When RbScHBP$_{2}$O$_{9}$ in #2 is calculated with r²SCAN, the root-mean-square displacement of Rb along one axis at 298 K is 0.118 Å, the root-mean-square displacement of Sc along one axis at 298 K is 0.076 Å, the root-mean-square displacement of H along one axis at 298 K is 0.209 Å, the root-mean-square displacement of B along one axis at 298 K is 0.083 Å, the root-mean-square displacement of P along one axis at 298 K is 0.073 Å and the root-mean-square displacement of O along one axis at 298 K is 0.099 Å.
We ran r2SCAN+rVV10 on Na$_{3}$LaPu$_{2}$Te$_{6}$ in #12 and found that its 300 K effective density of valence-band states N$_{V}$ is 6.3e+18 per cm³, its separation of the two highest valence bands in the VBM spin channel is 0.32 eV and its magnitude of the VBM offset between spin channels is 0.79 eV.
We ran r²SCAN on Ba$_{3}$CdGe$_{2}$O$_{8}$ in #164 and found that its energy above the hull (EAH) is 10 meV atom⁻¹, its cohesive energy E$_{c}$ is 5.12 eV per atom and its crystal density is 5.95 g/cc.
We ran HSE06 + SOC on the junction between Al$_{0.75}$Ga$_{0.25}$As and In$_{0.3125}$Al$_{0.6875}$P grown on GaAs(001) and found that its conduction band discontinuity ΔE$_{c}$ (positive if higher in In$_{0.3125}$Al$_{0.6875}$P) is -0.267 eV, its valence band discontinuity ΔE$_{v}$ (positive if higher in Al$_{0.75}$Ga$_{0.25}$As) is 0.392 eV, its computed bandgap of Al$_{0.75}$Ga$_{0.25}$As is 1.961 eV and its computed bandgap of In$_{0.3125}$Al$_{0.6875}$P is 2.087 eV.
When Ra$_{2}$SrAl$_{2}$As$_{4}$ in #12 is calculated with PET-MAD-S 1.6 (machine-learned potential), the volume is 30.0 Å³ per atom.
When ScZrRhCu in #216 is calculated with r²SCAN, the mean net atomic charge of Sc from Bader analysis is 1.56 e, the mean net atomic charge of Zr from Bader analysis is 1.48 e, the mean net atomic charge of Rh from Bader analysis is -2.00 e and the mean net atomic charge of Cu from Bader analysis is -1.04 e.
When MgTiIrGa in F-43m is calculated with r²SCAN, the shear elastic modulus is 47.7 GPa, the modulus of elasticity is 129 GPa, the negative ratio of transverse to axial strain is 0.35, the crystal density is 9.10 g/cc, the bulk modulus B is 147 GPa and the universal anisotropy index A^U is 3.2.
When Sc$_{2}$Co$_{3}$Ru in #166 (no spin) is calculated with r²SCAN, the formation energy is -0.19 eV per atom.